Calculated properties

Within r²SCAN, a neutral nitrogen vacancy in Ca2CoNPt [P4/mmm, #123] (supercell of 30 atoms) (remark: doubtful: the cells may be in different spin or electronic states, so their differences needn't come from the stated change) is found to have a density of states within about 0.4 eV of the Fermi level of 0.376 states/eV per atom.